Within HISS, LaYS2 (R-3m) is found to have a volume of the unit cell (hexagonal axes, Z = 3) of 275.3 Å³.

PbSn2Se2Te (P3m1) was studied in PBEsol, where its volume of the unit cell equals 171.2 Å³ and its number of atoms in the cell equals 6.

Within r2SCAN+rVV10, AsS3 (R-3c) is found to have a volume of the unit cell (hexagonal axes, Z = 12) of 1323 Å³.

anhydrite-type sodium perchlorate was studied in r2SCAN, where its volume of the unit cell equals 316.8 Å³ and its number of formula units Z equals 4.